First-principles data

According to PBEsol, harmonic, ordered GaSb0.25As0.75 (space group P-43m, cubic) (element: Sb) has a one-dimensional root mean square displacement of antimony atoms at 298 K (PBEsol) of 0.0939 Å.